SrCO3 (#160) | HSE12s | cell volume (hexagonal axes, 15 atoms): 193.6 Å³
Ba2GaVO6 (Fm-3m) | DFT-PBEsol | cell volume (Z = 4): 489.9 Å³
AgCuGa2 (#25) | DFT-PBEsol | cell volume (Z = 1): 60.19 Å³ | volume per atom: 15.05 Å³
Ti6C5 (#12) | r²SCAN+rVV10 | cell volume: 242.9 Å³ | number of atoms in the cell: 22
Na2TlPO4 (Imm2) | MACE-MPA-0 (machine-learned potential) | cell volume (16 atoms): 255.1 Å³
TiSn2O6 (#5) | DFT-PBEsol | cell volume: 230.9 Å³ | number of formula units Z: 2 | volume per atom: 12.83 Å³
Ba2PtCu (#11) | DFT-PBEsol | cell volume: 233.1 Å³ | number of formula units Z: 2
AlCo3Ag (#160) | DFT-PBEsol | cell volume (hexagonal axes): 184.7 Å³ | number of atoms in the cell: 15
Y2Rh3Ge (P63/mmc) | DFT-r2SCAN | cell volume (Z = 2): 211.8 Å³
Mn3NiAl4 (Pmmm) | DFT-PBEsol | cell volume (Z = 1): 96.91 Å³ | volume per atom: 12.11 Å³
WPtSi (#62) | MACE-MPA-0 (machine-learned potential) (remark: doubtful: it relaxed to a cell whose proportions differ from the given one's by over 8%) | cell volume: 173.4 Å³ | number of atoms in the cell: 12 | volume per atom: 14.45 Å³
ZrTa (#65) | SevenNet-l3i5 (machine-learned potential) | cell volume (4 atoms): 81.30 Å³